Q: What does GGA-PBEsol give for Al substituting for Ge (site 1 of 2) in Ti2Ge in P31m (1 in 9)?
A: The density of states N(E) averaged over approximately EF ± 0.4 eV is 0.777 states/eV per atom.